{"compound": "PtGeSi", "space_group": "#44", "method": "vdW-DF-cx", "volume of the unit cell [Å³]": 97.15, "number of formula units Z": 2}
{"compound": "Pt₂Co₂Cu₁₁Ni", "space_group": "#139", "method": "PET-OMat-S (machine-learned potential)", "conventional cell volume (32 atoms) [Å³]": 390.0, "volume per atom [Å³]": 12.19}
{"compound": "Au3TiTe4", "space_group": "P-43m", "method": "r2SCAN+rVV10", "cell volume (Z = 1) [Å³]": 231.0, "volume per atom [Å³]": 28.88}
{"compound": "niobium disilicide", "space_group": "#63", "method": "HSE06", "cell volume [Å³]": 177.8, "number of formula units Z": 4, "volume per atom [Å³]": 14.82}
{"compound": "RuMo", "space_group": "#166", "method": "PBE", "conventional cell volume (hexagonal axes, Z = 3) [Å³]": 88.76}
{"compound": "InB4P2As3", "space_group": "Imm2", "method": "PET-MAD-S 1.6 (machine-learned potential)", "unit cell volume [Å³]": 298.6, "number of formula units Z": 2, "volume per atom [Å³]": 14.93}
{"compound": "LaIrTe", "space_group": "#216", "method": "r2SCAN", "unit cell volume (12 atoms) [Å³]": 309.6}
{"compound": "2H-CdI2", "space_group": "P-3m1", "method": "r2SCAN+rVV10", "cell volume V [Å³]": 107.7, "number of atoms in the cell": 3}
{"compound": "GaAl₄As₃Bi₂", "space_group": "#160", "method": "LDA", "cell volume V (hexagonal axes) [Å³]": 764.3, "number of atoms in the cell": 30, "volume per atom [Å³]": 25.48}
{"compound": "Cs3RbLi2In2I12", "space_group": "R3m", "method": "PET-MAD-S 1.6 (machine-learned potential)", "cell volume (hexagonal axes, 60 atoms) [Å³]": 2470, "volume per atom [Å³]": 41.17}
{"compound": "NbGeSb", "space_group": "#129", "method": "PBEsol", "unit cell volume (6 atoms) [Å³]": 112.1}
{"compound": "KNaSe", "space_group": "#129", "method": "LDA", "volume of the conventional unit cell (6 atoms) [Å³]": 175.9, "volume per atom [Å³]": 29.32}